DFT results

r2SCAN meta-GGA run on AgInGeSe2S2 (C2) finished: shear modulus = 14 GPa, E-modulus = 36 GPa
r2SCAN+U run on Sr2ZrMoO6 (P21/c, #14) finished: C11 = 267 GPa, C12 = 143 GPa, C13 = 105 GPa, C22 = 263 GPa, C23 = 83.0 GPa, C33 = 317 GPa